Calculated properties

* Ba2Mg6PdZn (Fm-3m): r²SCAN interband contribution to ε2 at 3 eV 11, interband contribution to ε2 at 5 eV 2.4
* VMoIrPt (Pmmm): r²SCAN interband contribution to ε2 at 3 eV 28, interband contribution to ε2 at 5 eV 9.6
* W3Si4 (I4/mmm): r²SCAN interband contribution to ε2 at 0.5 eV 36, interband contribution to ε2 at 0.75 eV 21, interband contribution to ε2 at 1 eV 17, interband contribution to ε2 at 1.25 eV 20, interband contribution to ε2 at 1.5 eV 20, interband contribution to ε2 at 2 eV 25
* Sc8P3Te3S (R-3m): r²SCAN interband contribution to ε2 at 3 eV 8.9, interband contribution to ε2 at 5 eV 8.5
* CaGaSi (I41md): r²SCAN interband contribution to ε2 at 0.5 eV 16, interband contribution to ε2 at 0.75 eV 13, interband contribution to ε2 at 1 eV 12, interband contribution to ε2 at 1.25 eV 13, interband contribution to ε2 at 1.5 eV 12, interband contribution to ε2 at 2 eV 11
* SrAg2Au (R3m): r²SCAN interband contribution to ε2 at 0.5 eV 27, interband contribution to ε2 at 0.75 eV 51, interband contribution to ε2 at 1 eV 34, interband contribution to ε2 at 1.25 eV 31, interband contribution to ε2 at 1.5 eV 16, interband contribution to ε2 at 2 eV 6.9
* Sr3Ga4Sn2 (C2/m): r²SCAN interband contribution to ε2 at 0.5 eV 12, interband contribution to ε2 at 0.75 eV 10, interband contribution to ε2 at 1 eV 14, interband contribution to ε2 at 1.25 eV 13, interband contribution to ε2 at 1.5 eV 12, interband contribution to ε2 at 2 eV 24
* K2LiTlSb2 (Ibam): r2SCAN+rVV10 interband contribution to ε2 at 0.5 eV 0.26, interband contribution to ε2 at 0.75 eV 0.51, interband contribution to ε2 at 1 eV 2.8, interband contribution to ε2 at 1.25 eV 9.1, interband contribution to ε2 at 1.5 eV 14, interband contribution to ε2 at 2 eV 10
* TiWMn2 (P4/mmm): r²SCAN interband contribution to ε2 at 3 eV 29, interband contribution to ε2 at 5 eV 16
* C15 CeNi2: r²SCAN interband contribution to ε2 at 0.5 eV 68, interband contribution to ε2 at 0.75 eV 82, interband contribution to ε2 at 1 eV 76, interband contribution to ε2 at 1.25 eV 35, interband contribution to ε2 at 1.5 eV 31, interband contribution to ε2 at 2 eV 38
* CaPdGa3 (Cmcm): r²SCAN interband contribution to ε2 at 3 eV 11, interband contribution to ε2 at 5 eV 6.3
* TiPd6Sn (P4/mmm): r²SCAN interband contribution to ε2 at 3 eV 18, interband contribution to ε2 at 5 eV 6.1
* TiNi5Al2 (I4/mmm): r²SCAN interband contribution to ε2 at 0.5 eV 37, interband contribution to ε2 at 0.75 eV 51, interband contribution to ε2 at 1 eV 31, interband contribution to ε2 at 1.25 eV 30, interband contribution to ε2 at 1.5 eV 49, interband contribution to ε2 at 2 eV 32
* La3ZrAs4 (Cmmm): r2SCAN+rVV10 interband contribution to ε2 at 0.5 eV 3.4, interband contribution to ε2 at 0.75 eV 1.1, interband contribution to ε2 at 1 eV 0.92, interband contribution to ε2 at 1.25 eV 5.2, interband contribution to ε2 at 1.5 eV 7.3, interband contribution to ε2 at 2 eV 10
* Rh7Pt2 (P-31m): r²SCAN interband contribution to ε2 at 0.5 eV 132, interband contribution to ε2 at 0.75 eV 75, interband contribution to ε2 at 1 eV 61, interband contribution to ε2 at 1.25 eV 50, interband contribution to ε2 at 1.5 eV 42, interband contribution to ε2 at 2 eV 29
* Y2Ir3Si5 (Ibam): r²SCAN interband contribution to ε2 at 0.5 eV 72, interband contribution to ε2 at 0.75 eV 38, interband contribution to ε2 at 1 eV 25, interband contribution to ε2 at 1.25 eV 19, interband contribution to ε2 at 1.5 eV 19, interband contribution to ε2 at 2 eV 12
* Sr2Rh2Al (C2/c): r²SCAN interband contribution to ε2 at 0.5 eV 51, interband contribution to ε2 at 0.75 eV 33, interband contribution to ε2 at 1 eV 18, interband contribution to ε2 at 1.25 eV 17, interband contribution to ε2 at 1.5 eV 17, interband contribution to ε2 at 2 eV 17
* CaPd3O4 (Pm-3n): r²SCAN interband contribution to ε2 at 0.5 eV 19, interband contribution to ε2 at 0.75 eV 7.6, interband contribution to ε2 at 1 eV 6.7, interband contribution to ε2 at 1.25 eV 14, interband contribution to ε2 at 1.5 eV 12, interband contribution to ε2 at 2 eV 11
* Ca2Ni4InSi3 (P-4m2): r²SCAN interband contribution to ε2 at 3 eV 7.7, interband contribution to ε2 at 5 eV 6.6
* La2EuSi2 (P4/mbm): r²SCAN interband contribution to ε2 at 0.5 eV 30, interband contribution to ε2 at 0.75 eV 23, interband contribution to ε2 at 1 eV 24, interband contribution to ε2 at 1.25 eV 21, interband contribution to ε2 at 1.5 eV 20, interband contribution to ε2 at 2 eV 18
* HfZr2Sn (P4/mmm): r²SCAN interband contribution to ε2 at 3 eV 16, interband contribution to ε2 at 5 eV 9.7
* Ba4Mg6F19 (I23): r²SCAN interband contribution to ε2 at 3 eV 0.14, interband contribution to ε2 at 5 eV 0.05
* Ni7Ge (P-6m2): r²SCAN interband contribution to ε2 at 3 eV 11, interband contribution to ε2 at 5 eV 6.8
* RhIn5 (Pmma): r²SCAN interband contribution to ε2 at 0.5 eV 61, interband contribution to ε2 at 0.75 eV 56, interband contribution to ε2 at 1 eV 49, interband contribution to ε2 at 1.25 eV 51, interband contribution to ε2 at 1.5 eV 50, interband contribution to ε2 at 2 eV 29
* Hf2CP (R-3m): r²SCAN interband contribution to ε2 at 0.5 eV 5.4, interband contribution to ε2 at 0.75 eV 7.2, interband contribution to ε2 at 1 eV 8.6, interband contribution to ε2 at 1.25 eV 7.3, interband contribution to ε2 at 1.5 eV 6.6, interband contribution to ε2 at 2 eV 11
* La2PdSi (Amm2): r²SCAN interband contribution to ε2 at 3 eV 11, interband contribution to ε2 at 5 eV 7.6
* Zr2GeAs3 (P-4m2): r²SCAN interband contribution to ε2 at 3 eV 19, interband contribution to ε2 at 5 eV 15
* AgTeF6 (P-31c): r²SCAN interband contribution to ε2 at 0.5 eV 0.08, interband contribution to ε2 at 0.75 eV 0.10, interband contribution to ε2 at 1 eV 0.00, interband contribution to ε2 at 1.25 eV 0.98, interband contribution to ε2 at 1.5 eV 3.6, interband contribution to ε2 at 2 eV 2.0
* MgNiP (P4/nmm): r²SCAN interband contribution to ε2 at 0.5 eV 31, interband contribution to ε2 at 0.75 eV 25, interband contribution to ε2 at 1 eV 25, interband contribution to ε2 at 1.25 eV 12, interband contribution to ε2 at 1.5 eV 5.8, interband contribution to ε2 at 2 eV 3.6
* Ca2LaPt9 (R-3m): r²SCAN interband contribution to ε2 at 3 eV 13, interband contribution to ε2 at 5 eV 6.3
* Ag4ZnGa4 (I4/mmm): r²SCAN interband contribution to ε2 at 3 eV 9.3, interband contribution to ε2 at 5 eV 2.9
* ScGa6Al2 (P21/c): r²SCAN interband contribution to ε2 at 3 eV 18, interband contribution to ε2 at 5 eV 5.0